r²SCAN run on Pd7InBi2As2 in C2/m finished: absolute value of the nuclear quadrupole coupling constant of arsenic = 49.2 MHz, max. NQR freq. (As) = 24.6 MHz
r2SCAN+rVV10 run on Rb6Ba4Cu12Se13 in Im-3 finished: absolute value of the nuclear quadrupole coupling constant of barium = 41.4 MHz, max. NQR freq. (Ba) = 20.7 MHz, zz component of the Cu electric-field-gradient tensor in its principal axis system = -3.05 ×10²¹ V/m², EFG asymmetry parameter η at the Cu site = 0.28, absolute value of the nuclear quadrupole coupling constant of copper = 16.2 MHz, max. NQR freq. (Cu) = 8.22 MHz
r2SCAN+U run on Cs2GaNpBr6 in C2/m finished: absolute value of the nuclear quadrupole coupling constant of gallium = 1.62 MHz, max. NQR freq. (Ga) = 0.846 MHz
r²SCAN run on La2MgSn8 in P4/mmm finished: absolute value of the nuclear quadrupole coupling constant of magnesium = 0.758 MHz, max. NQR freq. (Mg) = 0.227 MHz
r²SCAN run on Sr2Pd6CuSi in C2/m finished: absolute value of the nuclear quadrupole coupling constant of copper = 21.8 MHz, max. NQR freq. (Cu) = 11.1 MHz, zz component of the Si electric-field-gradient tensor in its principal axis system = -4.52 ×10²¹ V/m², EFG asymmetry parameter η at the Si site = 0.07
r2SCAN+U run on SrCrP2O7 in P21/c finished: absolute value of the nuclear quadrupole coupling constant of chromium = 9.52 MHz, max. NQR freq. (Cr) = 4.84 MHz
r2SCAN+rVV10 run on Cu2MgGeTe4 in I-42m finished: absolute value of the nuclear quadrupole coupling constant of magnesium = 1.71 MHz, max. NQR freq. (Mg) = 0.512 MHz, zz component of the Ge electric-field-gradient tensor in its principal axis system = 0.118 ×10²¹ V/m², EFG asymmetry parameter η at the Ge site = 0.00, absolute value of the nuclear quadrupole coupling constant of germanium = 0.560 MHz, max. NQR freq. (Ge) = 0.093 MHz
r2SCAN+rVV10 run on K4ZnAs2 in R-3m finished: absolute value of the nuclear quadrupole coupling constant of arsenic = 45.9 MHz, max. NQR freq. (As) = 23.0 MHz
r2SCAN+rVV10 run on C7H4O2SZn in C2/c finished: absolute value of the nuclear quadrupole coupling constant of sulfur = 31.1 MHz, max. NQR freq. (S) = 16.1 MHz
r²SCAN run on CaCuSi3 in I4mm finished: absolute value of the nuclear quadrupole coupling constant of copper = 10.3 MHz, max. NQR freq. (Cu) = 5.14 MHz
r²SCAN run on ZrMn2Si2 in I4/mmm finished: absolute value of the nuclear quadrupole coupling constant of manganese = 24.0 MHz, max. NQR freq. (Mn) = 7.21 MHz, zz component of the Si electric-field-gradient tensor in its principal axis system = 0.70 ×10²¹ V/m², EFG asymmetry parameter η at the Si site = 0.00
r²SCAN run on Zn2OF2 in Ibam finished: absolute value of the nuclear quadrupole coupling constant of oxygen = 1.66 MHz, max. NQR freq. (O) = 0.478 MHz, zz component of the F electric-field-gradient tensor in its principal axis system = 7.61 ×10²¹ V/m², EFG asymmetry parameter η at the F site = 0.81
r2SCAN+rVV10 run on SbAs in R-3m finished: absolute value of the nuclear quadrupole coupling constant of arsenic = 30.0 MHz, max. NQR freq. (As) = 15.0 MHz
r2SCAN+U+rVV10 run on rhombohedral CrCl3 finished: absolute value of the nuclear quadrupole coupling constant of chlorine = 26.0 MHz, max. NQR freq. (Cl) = 13.2 MHz
r²SCAN run on La2Rh4Sb3As in P-4m2 finished: absolute value of the nuclear quadrupole coupling constant of arsenic = 65.8 MHz, max. NQR freq. (As) = 32.9 MHz
r²SCAN run on Nb6MoNi in I4/mmm finished: absolute value of the nuclear quadrupole coupling constant of nickel = 8.48 MHz, max. NQR freq. (Ni) = 4.24 MHz